Within r2SCAN, InTi4N3 (P6_3/mmc) is found to have a bulk modulus B0 of 203 GPa.

FePd6Te (P4/mmm) was studied in r2SCAN, where its bulk modulus B0 equals 159 GPa.

HfNiPd2 (P4/mmm) was studied in r2SCAN, where its bulk modulus B0 equals 196 GPa.

Within r²SCAN+rVV10, Sr2AuSb (Fm-3m) is found to have a bulk modulus B0 of 43 GPa.

Zn6TcO8 (Fm-3m) was studied in r2SCAN, where its bulk modulus B0 equals 161 GPa.

Li2ZnSnS2Se2 (C2) was studied in MACE-MPA-0 (machine-learned potential), where its bulk modulus B0 equals 36 GPa.

Within r²SCAN+rVV10, SbP2 (C2/m) is found to have a bulk modulus B0 of 29 GPa.

Within PBEsol, C15 HfNi2 is found to have a bulk modulus B0 of 198 GPa.

ordered In0.5Al0.5WO4 (P-3m1) was studied in r²SCAN+U, where its bulk modulus B0 equals 45 GPa.

Within SCAN, NaCl-type ytterbium monosulfide is found to have a bulk modulus B0 of 73 GPa. Experiment gives it a bulk modulus of 74 GPa.

MgHf6In (P4/mmm) was studied in r2SCAN, where its bulk modulus B0 equals 101 GPa.

Within r²SCAN+rVV10, Tl2Te5 (C2/m) is found to have a bulk modulus B0 of 24 GPa.

Within r2SCAN, Ba3Fe2Sc2As2O5 (I4/mmm) is found to have a bulk modulus B0 of 88 GPa.

Ti2Ir3In2 (R-3m) was studied in r2SCAN, where its bulk modulus B0 equals 172 GPa.

Ba2CoCuN (P4/mmm) was studied in r2SCAN, where its bulk modulus B0 equals 55 GPa.

Zr5Cu4Al (P4/mmm) was studied in r2SCAN, where its bulk modulus B0 equals 121 GPa.